[DFT (r2SCAN)] Ca2IrC2 (#164): nearest neighbours (C–C) = 1.31 Å, nearest neighbours (Ir–C) = 1.99 Å, nearest neighbours (Ca–C) = 2.68 Å
[DFT (r2SCAN)] MgFe2Al10 (#63): shear modulus = 63.1 GPa, Young's modulus = 155 GPa, Poisson ratio = 0.23, density = 3.42 g/cm³, hydrostatic bulk modulus = 95.4 GPa, universal anisotropy index = 0.08
[DFT (r2SCAN)] Ca3Au4In2 (#12): elastic constant (C46) = -4.5 GPa
[r2SCAN shifted to the HSE06 gap] CaZnSbH (#156): theoretical onset above band gap = 0.97 eV, onset of direct absorption at 10 per μm = 2.67 eV, direct absorption at 589 nm = 0.00 per μm, efficiency of an ideal solar cell 0.5 μm thick by direct absorption = 6.7 %
[DFT (r2SCAN)] CdGa2SiAs4 (#121): volume = 23.4 Å³ per atom
[DFT (r2SCAN)] NaYTiO4 (Pbcm): shear modulus = 52.8 GPa, Young's modulus = 138 GPa, Poisson ratio = 0.31, density = 4.27 g/cm³, hydrostatic bulk modulus = 118 GPa, universal anisotropy index = 0.75
[BEEF-vdW] ordered GaAs0.5Sb0.5(100) (#4), 3.8 Å film: theoretical band gap = 0.67 eV [observed: bulk GaAs0.5Sb0.5 (alloy, F-43m): band gap 0.81 eV]
[DFT (r2SCAN)] Cd2SeTe (Pmn21), (010) surface, 8.9 Å film: surface energy = 0.27 J/m²
[revM06] BaAuBi (#194): theoretical band gap = 0.88 eV
[AM05] Sc2CH2 (P-3m1), +1% biaxial strain in the (0001) plane: density of states within about 0.2 eV of the Fermi level = 0.148 states/eV per atom, energy relative to the unstrained cell = 1.918 meV/atom, mean in-plane stress, positive in tension = 2.814 GPa
[r2SCAN+rVV10] K3Ce3PaSe8 (R-3m): electron density of states mass = 21 m_e, effective density of conduction states at 300 K = 2.4e+21 per cm³, distance to the next conduction band of its spin = 0.00 eV, distance to the conduction bottom of the other spin = 0.22 eV, hole density of states mass = 11 m_e, effective density of valence states at 300 K = 9e+20 per cm³
[DFT (r2SCAN)] Ir2B3 (#194): elastic constant (C11) = 370 GPa, elastic constant (C12) = 237 GPa, elastic constant (C13) = 198 GPa, elastic constant (C33) = 816 GPa, elastic constant (C44) = 124 GPa